PET-OMat-S (machine-learned potential) run on MgZnGa in I4mm (remark: doubtful: it relaxed to a cell whose proportions differ from the given one's by over 8%) finished: unit cell volume (Z = 2) = 111.2 Å³, volume per atom = 18.53 Å³
r²SCAN run on orthorhombic SrZr2O5 in Cmcm finished: unit cell volume (Z = 4) = 498.6 Å³
r²SCAN run on orthorhombic TiVW2N4 in Amm2 finished: unit cell volume (16 atoms) = 153.4 Å³
GGA-PBE run on Pb5STe4 in I4/mmm finished: unit cell volume = 677.8 Å³, number of formula units Z = 2, volume per atom = 33.89 Å³
rSCAN run on face-centered cubic platinum finished: unit cell volume = 61.33 Å³, number of atoms in the cell = 4, volume per atom = 15.33 Å³
PET-OMat-S+D3(BJ) (machine-learned potential) run on monoclinic AsSb3Se3Te3 in Cm finished: unit cell volume = 569.4 Å³, number of formula units Z = 2
r²SCAN+rVV10 run on L-Mg2NF finished: unit cell volume (Z = 4) = 173.6 Å³
MACE-MPA-0 (machine-learned potential) run on MnF3 in Pm-3m finished: unit cell volume = 60.94 Å³, number of formula units Z = 1
HSE run on trigonal CaPdSeO6 in P312 finished: unit cell volume = 107.9 Å³, number of atoms in the cell = 9
r²SCAN run on tetragonal LaCeS2F2 in P4mm finished: unit cell volume = 112.8 Å³, number of atoms in the cell = 6
GGA-PBEsol run on rhombohedral NiBi2SnO6 in R3 finished: unit cell volume (hexagonal axes, 30 atoms) = 387.9 Å³, volume per atom = 12.93 Å³
r²SCAN run on triclinic Mg2Cd3Hg3Se2Te6 in P1 finished: unit cell volume = 534.4 Å³, number of formula units Z = 1